- Cu₂MgGeSe₄ (I4̄2m, #121): DFT-r2SCAN linear strain along a (%) per 1% increase in volume 0.31, percent c-axis strain at 1% volumetric strain 0.38
- ZrO2 (Pca21): DFT-r2SCAN linear strain along a (%) per 1% increase in volume 0.37, percent change in lattice parameter b per 1% change in volume 0.29, percent c-axis strain at 1% volumetric strain 0.35
- AlB2-type MgB2 (P6/mmm): DFT-r2SCAN (remark: In frozen waves, with the same functional and other k-points, the mode nearest to the one at 526 cm⁻¹ lies at 547, so that frequency is doubtful) linear strain along a (%) per 1% increase in volume 0.27, percent c-axis strain at 1% volumetric strain 0.47
- orthorhombic zinc silicon nitride (Pna2₁, #33): DFT-r2SCAN linear strain along a (%) per 1% increase in volume 0.34, percent change in lattice parameter b per 1% change in volume 0.35, percent c-axis strain at 1% volumetric strain 0.31
- C14 Laves phase KAu2 (P63/mmc): DFT-r2SCAN linear strain along a (%) per 1% increase in volume 0.26, percent c-axis strain at 1% volumetric strain 0.49
- MnP-type platinum monogermanide (Pnma, #62): DFT-r2SCAN linear strain along a (%) per 1% increase in volume 0.30, percent change in lattice parameter b per 1% change in volume 0.33, percent c-axis strain at 1% volumetric strain 0.36
- Sc2Se2S (C2/m): DFT-r2SCAN linear strain along a (%) per 1% increase in volume 0.33, percent change in lattice parameter b per 1% change in volume 0.31, percent c-axis strain at 1% volumetric strain 0.37
- Zr₆O (P3̄1m, #162): DFT-r2SCAN linear strain along a (%) per 1% increase in volume 0.34, percent c-axis strain at 1% volumetric strain 0.32